First-principles data

compound  symmetry  theory  max. electronic part of the linear EO coefficient r [pm/V]
orthorhombic bismuth tungsten oxide (Bi₂WO₆)  Aea2  r2SCAN meta-GGA  1.26
BaSr2In2O6  I4mm  r2SCAN meta-GGA  0.24